Calculated properties

formula & space group & method & remark & result \\
\hline
rhombohedral silver cyanide & R3m, no. 160 & rev-vdW-DF2 & - & unit cell volume (hexagonal axes, Z = 3) 164.2 Å³ \\
monoclinic ZrCu3Cs2F12 & P21/m, no. 11 & r2SCAN & - & unit cell volume 567.7 Å³; number of atoms in the cell 36 \\
rhombohedral NiCaSi2 & R-3m, no. 166 & r2SCAN & - & conventional cell volume (hexagonal axes, 12 atoms) 208.6 Å³ \\
tetragonal palladium silicide & P4/nmm, no. 129 & r2SCAN & - & volume of the unit cell (Z = 2) 87.57 Å³; volume per atom 14.60 Å³ \\
rhombohedral MnCo & R-3m, no. 166 & LDA & doubtful & unit cell volume (hexagonal axes, Z = 3) 59.00 Å³ \\
zinc-blende cadmium telluride & F-43m, no. 216 & PBEsol & - & volume of the unit cell 270.8 Å³; number of atoms in the cell 8; volume per atom 33.85 Å³ \\
Li2AuGa & F-43m & PET-OMat-S (machine-learned potential) & - & unit-cell volume (Z = 4) 242.8 Å³; volume per atom 15.17 Å³ \\
hexagonal actinium nitride & P63mc, no. 186 & r2SCAN & - & volume of the conventional unit cell 99.83 Å³; number of formula units Z 2; volume per atom 24.96 Å³ \\
cubic NbKSe3 & Pm-3m, no. 221 & HSE06 & - & volume of the unit cell 130.6 Å³; number of formula units Z 1; volume per atom 26.13 Å³ \\
Ba4Nb2O9 & P321 & r2SCAN & - & unit-cell volume 777.1 Å³; number of formula units Z 3 \\
Lu3Sc2Al3O12 & Ia-3d & r2SCAN & - & unit cell volume 1824 Å³; number of formula units Z 8 \\
LaPd2Au2Ag & Imm2 & PET-MAD-S 1.6 (machine-learned potential) & - & conventional cell volume (Z = 2) 235.6 Å³ \\